DFT results

When tetragonal CaPd8Pt4 (I4/mmm) is calculated with r²SCAN, the Re εr at 633 nm wavelength is -12 and the ε″(633 nm) is 18.
When trigonal Nb2V4W3 (P-3m1) is calculated with r²SCAN, the Re εr at 633 nm wavelength is -1.2 and the ε″(633 nm) is 26.
We ran r²SCAN on Y2Pd3ZnAl4 (P-4m2) and found that its Re εr at 633 nm wavelength is -10 and its ε″(633 nm) is 8.7.
We ran r²SCAN on tetragonal NbW4Ir5 (P4/mmm) and found that its Re εr at 633 nm wavelength is 7.6 and its ε″(633 nm) is 30.
We ran r2SCAN+rVV10 on monoclinic ordered Hf2Te2.5S0.5 (C2/m) and found that its Re εr at 633 nm wavelength is 9.9 and its ε″(633 nm) is 24.
We ran r²SCAN on ZrCoBN (P4/nmm) and found that its Re εr at 633 nm wavelength is 9.1 and its ε″(633 nm) is 17.
When orthorhombic SrPt3Al5 (Cmcm) is calculated with r²SCAN, the Re εr at 633 nm wavelength is -11 and the ε″(633 nm) is 12.
We ran r²SCAN on monoclinic Y6GeTe2S3 (C2/m) and found that its Re εr at 633 nm wavelength is 1.0 and its ε″(633 nm) is 6.7.
When hexagonal Y3Sc3ReTe2 (P-62m) is calculated with r²SCAN, the Re εr at 633 nm wavelength is 1.5 and the ε″(633 nm) is 18.
When orthorhombic LaMg3Pt2 (Immm) is calculated with r²SCAN, the Re εr at 633 nm wavelength is -7.7 and the ε″(633 nm) is 12.
When ZrRhPdGa (I-4m2) is calculated with r²SCAN, the Re εr at 633 nm wavelength is 12 and the ε″(633 nm) is 24.
When orthorhombic Pd2HfSn (Pmmn) is calculated with r²SCAN, the Re εr at 633 nm wavelength is 4.4 and the ε″(633 nm) is 20.
We ran r²SCAN on tetragonal MgNi5P (P4/mmm) and found that its Re εr at 633 nm wavelength is -9.5 and its ε″(633 nm) is 23.
When orthorhombic ScNiZn2 (Cmcm) is calculated with r²SCAN, the Re εr at 633 nm wavelength is -0.74 and the ε″(633 nm) is 19.
When tetragonal Ni2ZnGa (P4/mmm) is calculated with r²SCAN, the Re εr at 633 nm wavelength is -5.7 and the ε″(633 nm) is 12.
We ran r²SCAN on cubic La2CuIn (Fm-3m) and found that its Re εr at 633 nm wavelength is -0.03 and its ε″(633 nm) is 19.